Computed values

wurtzite cadmium monoxide (space group P63mc, no. 186) was studied in SevenNet-l3i5 (machine-learned potential), where its conventional cell volume equals 68.45 Å³ and its number of atoms in the cell equals 4.
AlTi2C (space group R-3m, no. 166) was studied in r2SCAN+SOC, where its unit cell volume (hexagonal axes) equals 167.1 Å³ and its number of atoms in the cell equals 12.
TiMgSi2O7 (space group C2, no. 5) was studied in rigid-ion Morse (force field), where its unit cell volume equals 240.4 Å³, its number of formula units Z equals 2 and its volume per atom equals 10.93 Å³.
Y4SnN3 (space group P63/mmc) was studied in r²SCAN, where its unit cell volume equals 282.2 Å³ and its number of formula units Z equals 2.